First-principles data

Calculations on Ni3VO4(AsO4) (C2/m, No. 12) (T/K = 600) with r2SCAN+U yield a lattice thermal conductivity κL in the a direction of 5.4 W/m-K, a lattice thermal conductivity along [010] of 6.2 W/m-K and a phonon thermal conductivity parallel to c of 6.8 W/m-K.
With r2SCAN, we obtain for ordered Ba1.5Ca0.5Si (Ibam, No. 72) (T/K = 300) a phonon thermal conductivity (κph) of 1.1 W/m-K, a lattice thermal conductivity κ_pure of isotopically pure material of 1.1 W/m-K, a lattice thermal conductivity of a polycrystal with 100 nm grains of 0.89 W/m-K, a lattice heat diffusivity of 1.1 mm²/s, a constant-volume heat capacity of 1.07 MJ/(m³ K) and an anharmonic phonon line width in % of frequency (heat-capacity-weighted average) of 2.5.
With r2SCAN+U, we obtain for Mg2NiNb2O8 (C2/c, No. 15) (T/K = 600) a phonon thermal conductivity (κph) of 3.2 W/m-K, a lattice thermal conductivity κ_pure of isotopically pure material of 3.2 W/m-K, a lattice thermal conductivity of a polycrystal with 100 nm grains of 2.8 W/m-K, a lattice heat diffusivity of 0.93 mm²/s, a constant-volume heat capacity of 3.48 MJ/(m³ K) and an anharmonic phonon line width in % of frequency (heat-capacity-weighted average) of 3.9.
Calculations on Ca5MgS6 (C2/m, No. 12) (T/K = 600) with r2SCAN yield a lattice thermal conductivity κL in the a direction of 4.1 W/m-K, a lattice thermal conductivity along [010] of 3.9 W/m-K and a phonon thermal conductivity parallel to c of 4.0 W/m-K.
Calculations on Bi2Si3O9 (P6_3/m, No. 176) (T/K = 300) with r2SCAN yield a lattice thermal conductivity κL in the a direction of 2.8 W/m-K, a lattice thermal conductivity along [010] of 2.8 W/m-K and a phonon thermal conductivity parallel to c of 2.5 W/m-K.
Calculations on Li4TaNb3O12 (R3, No. 146) (T/K = 600) with r2SCAN yield a phonon thermal conductivity (κph) of 2.2 W/m-K, a lattice thermal conductivity κ_pure of isotopically pure material of 2.2 W/m-K, a lattice thermal conductivity of a polycrystal with 100 nm grains of 2.1 W/m-K, a lattice heat diffusivity of 0.61 mm²/s, a constant-volume heat capacity of 3.62 MJ/(m³ K) and an anharmonic phonon line width in % of frequency (heat-capacity-weighted average) of 7.7.
Calculations on La2YScO6 (P21/c) (at 300 K) with r2SCAN yield a phonon thermal conductivity (κph) of 2.7 W/m-K, a lattice thermal conductivity κ_pure of isotopically pure material of 2.7 W/m-K, a lattice thermal conductivity of a polycrystal with 100 nm grains of 2.0 W/m-K, a lattice heat diffusivity of 1.1 mm²/s, a constant-volume heat capacity of 2.40 MJ/(m³ K) and an anharmonic phonon line width in % of frequency (heat-capacity-weighted average) of 3.5.
With r2SCAN+U, we obtain for In2CrVO6 (R3, No. 146) (T/K = 300) a lattice thermal conductivity κL in the a direction of 10 W/m-K, a lattice thermal conductivity along [010] of 10 W/m-K and a phonon thermal conductivity parallel to c of 11 W/m-K.
Calculations on K2MnS2 (Ibam, No. 72) (T/K = 300) with r2SCAN+rVV10 yield a phonon thermal conductivity (κph) of 2.0 W/m-K, a lattice thermal conductivity κ_pure of isotopically pure material of 2.0 W/m-K, a lattice thermal conductivity of a polycrystal with 100 nm grains of 1.6 W/m-K, a lattice heat diffusivity of 1.3 mm²/s, a constant-volume heat capacity of 1.49 MJ/(m³ K) and an anharmonic phonon line width in % of frequency (heat-capacity-weighted average) of 3.0.
With r2SCAN+U, we obtain for YCrIrO6 (P-31c, No. 163) (T/K = 600) a lattice thermal conductivity κL in the a direction of 4.1 W/m-K, a lattice thermal conductivity along [010] of 4.1 W/m-K and a phonon thermal conductivity parallel to c of 3.3 W/m-K.
Calculations on CrB-type VB (Cmcm) (at 600 K) with r2SCAN (remark: metallic, and in good metals electrons carry most of the heat; by r2SCAN, their part is 73 W/(m K) at 300 K; the lattice part leaves out scattering by electrons, so may be too high) yield a lattice thermal conductivity κL in the a direction of 64 W/m-K, a lattice thermal conductivity along [010] of 56 W/m-K and a phonon thermal conductivity parallel to c of 70 W/m-K.
Calculations on SrRuO3 (Pnma, No. 62) (T/K = 600) with r2SCAN yield a phonon thermal conductivity (κph) of 2.4 W/m-K, a lattice thermal conductivity κ_pure of isotopically pure material of 2.4 W/m-K, a lattice thermal conductivity of a polycrystal with 100 nm grains of 2.1 W/m-K, a lattice heat diffusivity of 0.75 mm²/s, a constant-volume heat capacity of 3.23 MJ/(m³ K) and an anharmonic phonon line width in % of frequency (heat-capacity-weighted average) of 5.5.
With r2SCAN+U, we obtain for Cd2Mn3O8 (C2/m, No. 12) (T/K = 300) a lattice thermal conductivity κL in the a direction of 9.0 W/m-K, a lattice thermal conductivity along [010] of 10 W/m-K and a phonon thermal conductivity parallel to c of 13 W/m-K.
Calculations on YAsTe (Pnma, No. 62) (T/K = 300) with r2SCAN+rVV10 yield a lattice thermal conductivity κL in the a direction of 5.3 W/m-K, a lattice thermal conductivity along [010] of 7.2 W/m-K and a phonon thermal conductivity parallel to c of 4.2 W/m-K.
Calculations on BiMn2O5 (Pbam, No. 55) (T/K = 300) with r2SCAN+U yield a phonon thermal conductivity (κph) of 5.4 W/m-K, a lattice thermal conductivity κ_pure of isotopically pure material of 5.5 W/m-K, a lattice thermal conductivity of a polycrystal with 100 nm grains of 3.6 W/m-K, a lattice heat diffusivity of 2.0 mm²/s, a constant-volume heat capacity of 2.72 MJ/(m³ K) and an anharmonic phonon line width in % of frequency (heat-capacity-weighted average) of 1.4.
Calculations on Li3Sr2C6O6N6F (P6_3/m, No. 176) (T/K = 600) with r2SCAN yield a phonon thermal conductivity (κph) of 1.3 W/m-K, a lattice thermal conductivity κ_pure of isotopically pure material of 1.4 W/m-K, a lattice thermal conductivity of a polycrystal with 100 nm grains of 1.3 W/m-K, a lattice heat diffusivity of 0.41 mm²/s, a constant-volume heat capacity of 3.23 MJ/(m³ K) and an anharmonic phonon line width in % of frequency (heat-capacity-weighted average) of 7.2.
With r2SCAN+rVV10, we obtain for Mg3In2Se6 (R3, No. 146) (T/K = 300) a lattice thermal conductivity κL in the a direction of 3.2 W/m-K, a lattice thermal conductivity along [010] of 3.2 W/m-K and a phonon thermal conductivity parallel to c of 3.9 W/m-K.
With r2SCAN, we obtain for ordered Hf0.875Ti0.125O2 (P1, No. 1) (T/K = 600) a lattice thermal conductivity κL in the a direction of 2.8 W/m-K, a lattice thermal conductivity along [010] of 2.8 W/m-K and a phonon thermal conductivity parallel to c of 2.5 W/m-K.
With r2SCAN, we obtain for CuTaS3 (Pnma) (at 300 K) a phonon thermal conductivity (κph) of 7.6 W/m-K, a lattice thermal conductivity κ_pure of isotopically pure material of 7.7 W/m-K, a lattice thermal conductivity of a polycrystal with 100 nm grains of 3.8 W/m-K, a lattice heat diffusivity of 4.1 mm²/s, a constant-volume heat capacity of 1.86 MJ/(m³ K) and an anharmonic phonon line width in % of frequency (heat-capacity-weighted average) of 1.8.
With r2SCAN, we obtain for SrB4S7 (Pmn2_1, No. 31) (T/K = 600) a lattice thermal conductivity κL in the a direction of 1.7 W/m-K, a lattice thermal conductivity along [010] of 2.5 W/m-K and a phonon thermal conductivity parallel to c of 2.7 W/m-K.
With r2SCAN+U, we obtain for wolframite-type FeNbO4 (T/K = 600) a phonon thermal conductivity (κph) of 4.2 W/m-K, a lattice thermal conductivity κ_pure of isotopically pure material of 4.2 W/m-K, a lattice thermal conductivity of a polycrystal with 100 nm grains of 3.5 W/m-K, a lattice heat diffusivity of 1.2 mm²/s, a constant-volume heat capacity of 3.49 MJ/(m³ K) and an anharmonic phonon line width in % of frequency (heat-capacity-weighted average) of 4.8.
With r2SCAN+rVV10, we obtain for AgInGeTe4 (I-4) (at 600 K) a phonon thermal conductivity (κph) of 1.1 W/m-K, a lattice thermal conductivity κ_pure of isotopically pure material of 1.1 W/m-K, a lattice thermal conductivity of a polycrystal with 100 nm grains of 0.79 W/m-K, a lattice heat diffusivity of 0.83 mm²/s, a constant-volume heat capacity of 1.28 MJ/(m³ K) and an anharmonic phonon line width in % of frequency (heat-capacity-weighted average) of 4.0.
With r2SCAN+rVV10, we obtain for Al2SbTe4 (P4/nnc, No. 126) (T/K = 300) a lattice thermal conductivity κL in the a direction of 1.4 W/m-K, a lattice thermal conductivity along [010] of 1.4 W/m-K and a phonon thermal conductivity parallel to c of 2.5 W/m-K.
With r2SCAN, we obtain for Mg2NbN3 (C2/c, No. 15) (T/K = 300) a phonon thermal conductivity (κph) of 20 W/m-K, a lattice thermal conductivity κ_pure of isotopically pure material of 20 W/m-K, a lattice thermal conductivity of a polycrystal with 100 nm grains of 9.9 W/m-K, a lattice heat diffusivity of 8.2 mm²/s, a constant-volume heat capacity of 2.43 MJ/(m³ K) and an anharmonic phonon line width in % of frequency (heat-capacity-weighted average) of 1.3.